Q: What does HSE06 give for ordered Cd0.125Zn0.875Se (F-43m)?
A: The unit cell volume is 1526 Å³, the number of atoms in the cell is 64 and the volume per atom is 23.85 Å³.

Task: estimate the MACE-MPA-0 (machine-learned potential) result for Al2 Nb1 Rh1 (P4/mmm).
Answer: unit cell volume 59.93 Å³, number of atoms in the cell 4 and volume per atom 14.98 Å³

Q: What does r2SCAN give for Pd3 Sb1 (I4/mmm)?
A: The unit cell volume is 260.2 Å³ and the number of formula units Z is 4.

Q: What does PBE give for Ge1 Sb4 Si2 (P2_1/m)?
A: The volume of the conventional unit cell is 460.2 Å³, the number of formula units Z is 2 and the volume per atom is 32.87 Å³.